First-principles data

In3AsSb2 [I-4m2, tetragonal] by GGA-PBE -> cell volume V 406.9 Å³, number of formula units Z 2
Pb3Se2Te [I4/mmm] by PET-OMat-S (machine-learned potential) -> volume of the conventional unit cell (12 atoms) 383.4 Å³
oxygen (O) [Cmcm, orthorhombic] by r²SCAN+rVV10 -> unit cell volume 87.03 Å³, number of atoms in the cell 8
Au3Ag2 [I4/mmm, tetragonal] by PET-OMat-S (machine-learned potential) -> unit cell volume (10 atoms) 178.4 Å³